Computed values

Ti2MnIr2PdAl2 (space group P-4m2); r2SCAN; unit cell volume (8 atoms) 111.2 Å³; volume per atom 13.91 Å³
Ca2RhZn3 (space group R-3m); r2SCAN; unit cell volume (hexagonal axes, 18 atoms) 334.3 Å³; volume per atom 18.57 Å³
Rb3Ca2W2O8(AsO4) (space group C2/c); r2SCAN; unit cell volume (Z = 4) 1408 Å³
Al9O3N7 (space group R3m); r2SCAN; unit cell volume (hexagonal axes, 57 atoms) 572.9 Å³; volume per atom 10.05 Å³
ThCo2Ge2 (space group I4/mmm); r2SCAN; unit cell volume (10 atoms) 166.8 Å³; volume per atom 16.68 Å³
Cu3Tl2Al8Pb2 (space group I4/mmm); r2SCAN; unit cell volume (30 atoms) 618.0 Å³
ZrPdGe (space group P21/m); PBEsol; unit cell volume (Z = 6) 301.3 Å³; volume per atom 16.74 Å³
SrCaPbTiO6 (space group I-4); PBEsol; unit cell volume (Z = 2) 255.2 Å³